* BaCa₂As₂O₈ (R3̄, #148), neutral missing calcium atom (VCa), 26-atom cell: DFT-PBEsol calculated widest gap near the Fermi level 3.552 eV, calculated gap between filled and empty levels 0.000 eV
* La2H2Cl3I (P3m1): HSE06+D3 calculated widest gap near the Fermi level 4.598 eV, calculated gap between filled and empty levels 4.598 eV